PuCdPN [R-3m] | r2SCAN | ΔHf: -0.9 eV atom⁻¹
strontium lead fluoride (SrPbF6) [R-3] | BLYP | electron effective mass: 1.02 m₀
intermetallic ZrZnAg [I4mm] | HSE06 | DOS near EF (about ±0.2 eV): 0.711 states/eV per atom | Fermi-surface average of vF: 4.870 10⁵ m/s
titanium tantalum germanide (Ti3Ta3Ge4) [Amm2] | r2SCAN | Ti 3d PDOS at EF (states/eV/Ti atom): 0.53 | Ta 5d PDOS at EF (states/eV/Ta atom): 0.41 | Ge 4s PDOS at EF (states/eV/Ge atom): 0.007 | Ge 4p PDOS at EF (states/eV/Ge atom): 0.075
PtAg [P-6m2] | PBEsol | DOS near EF (about ±0.2 eV): 0.404 states/eV per atom | Fermi-surface average of vF: 8.587 10⁵ m/s | Drude plasma energy ħω_p averaged over directions: 7.010 eV | in-plane Drude plasma frequency: 7.602 eV | Drude ħω_p (c-axis component): 5.643 eV | direction-averaged resistivity scaling figure of merit (ρ0λ): 8.562 10⁻¹⁶ Ω m²
intermetallic Ca3Cu2Ga7 [R-3m] | r2SCAN | Ca 3d PDOS at EF (states/eV/Ca atom): 0.34 | Cu 3d PDOS at EF (states/eV/Cu atom): 0.079 | Ga 4s PDOS at EF (states/eV/Ga atom): 0.060 | Ga 4p PDOS at EF (states/eV/Ga atom): 0.30
yttrium aluminum boride (YAl2B28) [P1] | r2SCAN | hull distance: 0.0 meV per atom | atomization energy per atom: 6.12 eV atom⁻¹ | D_calc: 2.99 g/cm³
intermetallic ZrCoPtAl [F-43m] | PBEsol | calculated band gap: 0.0 eV
double perovskite LiNd2IrO6 | r2SCAN | F_vib(50 K): 61 meV per atom | F_vib(100 K): 59 meV per atom | F_vib(200 K): 49 meV per atom | F_vib(298 K): 31 meV per atom | F_vib(600 K): -61 meV per atom | F_vib(1000 K): -239 meV per atom
indium bismuth oxide (InBiO4) [P2/c], (001) biaxial strain, ε = +1.5% | r2SCAN | lowest optical-branch frequency at the BZ center (negative for an imaginary mode): 105.5 1/cm
amorphous 61.1Ta2O5-13Bi2O3-11.1La2O3-14.8ZrO2 (mol%) | r2SCAN (remark: a learned potential made the glass) | low-frequency dielectric constant: 22.668
intermetallic LaMnBi2 [P4/nmm], neutral Mn monovacancy, under manganese-rich conditions | r2SCAN | energy of formation: 0.0 eV
Rb2Sb4S7 [P-1] | HSE06 | calculated band gap: 2.8 eV
hafnium zirconium vanadium nitride (Hf2ZrVN4) [P3m1], same cell size and shape as Hf2ZrTaN4 | HSE06 | DOS near EF (about ±0.2 eV): 0.334 states/eV per atom
CTe2 [Pa-3] | r2SCAN+D3(BJ) | ΔHf: 1.1 eV atom⁻¹
Sc2GeTe4 [C2/m], substitutional Ga on the Ge site | r2SCAN+rVV10 with HSE06 band edges | (-/0) acceptor level above the valence band: 0.18 eV | (-/0) acceptor level below the conduction band: 0.62 eV
cerium nickel tin hydride (CeNiSnH) [Pnma] | r2SCAN | largest sphere-integrated spin magnetic moment: 0.87 μB
magnesium copper phosphide (Mg2Cu6P5) [I4/mmm] | r2SCAN | real part of the dielectric constant at a wavelength of 633 nm: 11 | optical dielectric constant (imaginary part, 633 nm): 14
TiMo2SiC2 [P63/mmc] | PBEsol | lowest optical-branch frequency at the BZ center (negative for an imaginary mode): 81.49 1/cm | e-ph resistivity at 300 K (I ∥ ab): 61.60 micro-ohm cm | ρph(300 K) along c: 103.7 micro-ohm cm | electron-phonon coupling strength λ: 1.170 | 300 K electron mean free path: 1.677 nm
RhSbO4 [I41md] | r2SCAN | powder SHG coefficient: 47.5 pm/V | largest nonlinear optical coefficient d with fundamental and second harmonic polarised in the same direction: 62.7 pm/V | Miller's ratio: 0.255 pm/V
intermetallic Ho3Cu4Sn4 [C2/m] | r2SCAN | Im ε_inter at ħω = 0.5 eV: 29 | Im ε_inter at ħω = 0.75 eV: 22 | Im ε_inter at ħω = 1 eV: 18 | Im ε_inter at ħω = 1.25 eV: 17 | Im ε_inter at ħω = 1.5 eV: 24 | Im ε_inter at ħω = 2 eV: 17
tetragonal Mn2NiGa [I-4m2] | r2SCAN | Im ε_inter at ħω = 0.5 eV: 38 | Im ε_inter at ħω = 0.75 eV: 27 | Im ε_inter at ħω = 1 eV: 28 | Im ε_inter at ħω = 1.25 eV: 26 | Im ε_inter at ħω = 1.5 eV: 27 | Im ε_inter at ħω = 2 eV: 22
RbAlS3 [Cc] | r2SCAN | G: 5 GPa | Young modulus: 15 GPa
Y2Te4O11 [C2/c] | r2SCAN | stiffness coefficient c44: 41.2 GPa | stiffness coefficient c55: 50.4 GPa | stiffness coefficient c66: 51.3 GPa | stiffness coefficient c15: -18.3 GPa | stiffness coefficient c25: -10.5 GPa | stiffness coefficient c35: -23.7 GPa
HfP2O7 [Pa-3] | r2SCAN | stiffness coefficient c11: 250 GPa | stiffness coefficient c12: 86.4 GPa | stiffness coefficient c44: 41.2 GPa
barium magnesium chloride (BaMg2Cl6) [P-31m] | r2SCAN+rVV10 | hull distance: 35 meV per atom | atomization energy per atom: 3.99 eV atom⁻¹ | D_calc: 2.74 g/cm³
HfZrAl4 [F-43m] | PBEsol + SOC | critical temperature Tc (Coulomb pseudopotential μ* = 0.10): 0.00 K | critical temperature Tc (Coulomb pseudopotential μ* = 0.16): 0.00 K
lithium niobate-type MgTiO3, conduction-band electrons | HSE06 + SOC | Seebeck coefficient at 900 K and a carrier concentration of 1e+18 cm⁻³: -874 μV K⁻¹ | Seebeck coefficient at 900 K and a carrier concentration of 1e+19 cm⁻³: -676 μV K⁻¹ | Seebeck coefficient at 900 K and a carrier concentration of 1e+20 cm⁻³: -477 μV K⁻¹ | Seebeck coefficient at 900 K and a carrier concentration of 1e+21 cm⁻³: -279 μV K⁻¹
intermetallic Ca7Al10 [R-3m] | r2SCAN | perceptual lightness L*: 80 | CIE a*: -1 | yellowness (b*): 1 | CIELAB chroma C*: 2
C4H3N3 [Pc] | r2SCAN+D3(BJ) | lowest optical-branch frequency at the BZ center (negative for an imaginary mode): 65.98 1/cm
amorphous 90.5In2O3-9.5SiO2 (mol%) | r2SCAN+rVV10 (remark: a learned potential made the glass) | site-averaged In Born charge: 3.24 e | site-averaged O Born charge: -2.13 e | site-averaged Si Born charge: 3.24 e
copper zinc cobalt sulfide (CuZn2CoS4) [I-42m] | r2SCAN | maximum local magnetic moment: 2.10 μB | magnetic polarization J: 0.16 T | magnitude of the spin polarisation P at the Fermi energy: 74 % | energy gain of the FM state over the most stable alternative spin configuration: 13 meV per magnetic atom